Computed values

Task: estimate the GGA-PBEsol result for Co4NiTa (F-43m, No. 216).
Answer: softest optical mode frequency at q = 0 (negative if unstable) 85.33 1/cm

Task: estimate the rev-vdW-DF2 result for HfTe6Ti2 (P-31m, No. 162) ((0001) in-plane biaxial strain of -1%).
Answer: N(E) within ~0.2 eV of E_F 0.483 states/eV per atom

Task: estimate the GGA-PBEsol result for Cl4KO2RbRu (I-4m2, No. 119) (remark: without LO-TO splitting).
Answer: top zone-centre optical mode 896 1/cm

Task: estimate the r2SCAN+rVV10 result for AgGaTeS (Cc).
Answer: per-axis rms displacement of Ag atoms from equilibrium at 0 K 0.054 Å, per-axis rms displacement of Ga atoms from equilibrium at 0 K 0.046 Å, per-axis rms displacement of Te atoms from equilibrium at 0 K 0.041 Å and per-axis rms displacement of S atoms from equilibrium at 0 K 0.053 Å

Task: estimate the PBEsol+D3 result for RbLiTeF6 (P312) (remark: without LO-TO splitting).
Answer: top zone-centre optical mode 504 1/cm

Task: estimate the r2SCAN+U result for LaMn4O12Sr3 (P-42m, No. 111).
Answer: plasma frequency ω_p 2.81 eV, √⟨v_F²⟩ 5.67 ×10⁵ m/s, product of resistivity and mean free path 38.0 ×10⁻¹⁶ Ω m², minimum unscreened plasma frequency 2.42 eV, largest principal plasma frequency 3.46 eV and ρ_0λ along the best axis 26.3 ×10⁻¹⁶ Ω m²

Q: What does r²SCAN give for Cu2FePt3 (Cmmm, No. 65)?
A: The elastic constant C44 is 107 GPa, the elastic constant C55 is 108 GPa and the elastic constant C66 is 108 GPa.

Q: What does r²SCAN give for HfMnGa5 (P4/mmm)?
A: The Hf 5d partial density of states at the Fermi level per eV per Hf atom is 0.45, the Mn 3d partial density of states at the Fermi level per eV per Mn atom is 0.56, the Ga 4s partial density of states at the Fermi level per eV per Ga atom is 0.028 and the Ga 4p partial density of states at the Fermi level per eV per Ga atom is 0.13.

Task: estimate the r²SCAN result for Y3Mn2C6 (P63/m).
Answer: modulus of elasticity in shear 66.2 GPa, elastic modulus (E) 172 GPa, Poisson's ratio σ 0.30, mass per unit volume 5.26 g/cm³, bulk modulus B 140 GPa and universal anisotropy index (5G_V/G_R + K_V/K_R − 6) 0.52

Q: What does r2SCAN+rVV10 give for Sn(100) on Al-ended Ti2AlC(0001) (211 MAX structure)?
A: The interfacial separation is 2.53 Å.

Task: estimate the r2SCAN with HSE06 band edges result for a magnesium-for-aluminum substitution (MgAl) in titanite-type AlCaO5Ta.
Answer: zero-phonon line energy E_ZPL for capture of an electron by the defect with charge 0 4.33 eV, Franck–Condon shift for electron capture at charge 0 1.61 eV, mean energy of the phonons coupled to electron capture by a center of charge 0 52 meV, lower bound on the Huang–Rhys factor S for electron capture in charge state 0 30.6, classical CC-diagram barrier to nonradiative electron trapping by a defect of charge 0 1.15 eV and PL band maximum ħω_max for radiative capture of a CBM electron in charge state 0 2.72 eV

Task: estimate the r2SCAN with HSE06 band edges result for Y5Si3 on a Si(111) substrate, with interfacial As (remark: this method failed its lab check).
Answer: electron Schottky barrier 0.32 eV and hole Schottky barrier 0.80 eV

Task: estimate the r²SCAN result for TaV5C4 (C2/m).
Answer: average interband ε₂ between 800 and 2500 nm 42

Q: What does PET-MAD-S 1.6 (machine-learned potential) give for Br4K2Pb (C2/m, No. 12)?
A: The softest optical mode frequency at q = 0 (negative if unstable) is 43.07 1/cm.

Q: What does r2SCAN+rVV10 give for ordered Rb0.4Na0.6Br (C2/m, No. 12)?
A: The valence-band separation E_v1 − E_v2 is 0.09 eV.

Task: estimate the mBEEF result for the neutral aluminum vacancy (VAl) in a sheet of AlGeTe3 (periodic cell with 40 atoms).
Answer: maximum spin magnetic moment on a single atom 0.221 μ_B

Task: estimate the r²SCAN result for D022 VNi3 (I4/mmm).
Answer: V 3d partial density of states at the Fermi level per eV per V atom 0.91 and Ni 3d partial density of states at the Fermi level per eV per Ni atom 0.35

Task: estimate the r²SCAN result for Al3MnPt4 (R-3m, No. 166).
Answer: CIELAB lightness L* 78, a* (CIELAB colour) 7, colour coordinate b* 13 and colour coordinate C* (CIELAB) 15

Task: estimate the r²SCAN result for Al2Ti (Cmmm, No. 65).
Answer: mass per unit volume 3.59 g/cm³, energy relative to the most stable decomposition products -17 meV atom⁻¹, atomization energy per atom 4.42 eV atom⁻¹ and DOS at the Fermi level 0.36 per eV per atom
Experimentally, Al2Ti (I41/amd) has a density of 3.512 g/cm³ (X-ray density).

Q: What does r²SCAN give for LaPdZn2 (Cmcm)?
A: The n(Zn 3d) per atom summed over filled states is 10 and the band center ε_3d − E_F of occupied Zn states is -7.30 eV.

Task: estimate the r2SCAN+rVV10 result for Fm-3m Al(111) on Fd-3m La2Zr2O7(110), fit 2.
Answer: shortest distance across the interface 1.79 Å and interface dipole potential step ΔV 1.54 eV

Task: estimate the r²SCAN result for K3NdO8P2 (P21/m, No. 11).
Answer: m_e* along b 0.63 mₑ, m_e* (18° from c*) 1.2 mₑ and electron effective mass along a direction 18° from [100] 1.8 mₑ

Task: estimate the r²SCAN result for CaGaInIr (Cmc21, No. 36).
Answer: unscreened Drude ħω_p 4.78 eV, minimum unscreened plasma energy over polarizations 3.07 eV, lowest plasmon frequency 13.20 eV, plasmonic FOM (−Re ε/Im ε) at 633 nm 0.52, solar energy absorption of an opaque layer 40 % and fraction of daylight transmitted by a 10-nm-thick film 37 %

Q: What does r2SCAN+rVV10 give for Po2Th (P-3m1, No. 164) (temperature: 300)?
A: The κ_L along c at room temperature (r2SCAN-BTE) is 1.06 W m-1 K-1.

Task: estimate the r²SCAN result for La8PtZn2 (C2/m, No. 12).
Answer: n(La 5d) per atom summed over filled states 2.4, band center ε_5d − E_F of occupied La states -1.25 eV, n(La 4f) per atom summed over filled states 0.1, band center ε_4f − E_F of occupied La states -1.03 eV, n(Pt 5d) per atom summed over filled states 8.9 and band center ε_5d − E_F of occupied Pt states -3.56 eV

Task: estimate the r2SCAN+U result for CuNiGaF6 (P-31c) (at 300 K).
Answer: median v_g (heat carriers, highest-κ direction) 1.7 km/s and median heat-carrier lifetime in the most thermally conductive direction 2.4 ps

Q: What does PBE0 give for the complex formed by the gallium vacancy and a nitrogen-for-oxygen substitution (VGa–NO) in IGZO (InGaZnO4) (P2/m, No. 10) (ordered mixed crystal) (remark: the host may rearrange around N_O–v_Ga(+2); the host may rearrange around N_O–v_Ga(+1))?
A: The (+2/+1) CTL above the VBM is 2.40 eV.

Q: What does HSE06 + spin-orbit coupling give for Cd2Hg2Se5Zn (I-4m2, No. 119)?
A: The undoped conductivity σ divided by scattering time τ at 600 K is 0.0044 ×10¹⁸ per Ω m s and the undoped conductivity σ divided by scattering time τ at 900 K is 0.074 ×10¹⁸ per Ω m s.

Task: estimate the HSE result for O20Sn3Ti7 (Cmmm, No. 65).
Answer: calculated electronic band gap 3.30 eV

Q: What does GGA-PBEsol give for SiTaTi (Fmmm, No. 69) (using the HfTiSi cell parameters)?
A: The electron-phonon coupling parameter is 0.399 and the electron MFP at room temperature is 3.734 nm.

Q: What does r2SCAN + spin-orbit coupling give for AsAuO6Te (P-31c, No. 163) (remark: The undoped crystal's own electrons and holes change the coefficient by 10 μV/K or more up to 10²¹ per cm³ at 300 K, up to 10²¹ at 600 K and up to 10²¹ at 900 K, and the second set's often at heavier doping and lower temperature too. Those values, of which some even have their sign reversed, hang on the overlap, and on giving electrons and holes the same relaxation time. r2SCAN can close a real gap)?
A: The Seebeck coefficient along a at zero doping and T = 300 K is 5 μV K⁻¹, the Seebeck coefficient along a at zero doping and T = 600 K is -5 μV K⁻¹, the Seebeck coefficient along a at zero doping and T = 900 K is -17 μV K⁻¹, the Seebeck coefficient along c at zero doping and T = 300 K is 45 μV K⁻¹, the Seebeck coefficient along c at zero doping and T = 600 K is 38 μV K⁻¹ and the Seebeck coefficient along c at zero doping and T = 900 K is 21 μV K⁻¹.

Task: estimate the r2SCAN+rVV10 result for C6H10NNaO9S (P-1, No. 2).
Answer: mean Bader charge on sodium atoms 0.90 e, mean Bader charge on carbon atoms 0.14 e, mean Bader charge on oxygen atoms -1.14 e, mean Bader charge on nitrogen atoms 0.31 e, mean Bader charge on hydrogen atoms 0.48 e and mean Bader charge on sulfur atoms 3.41 e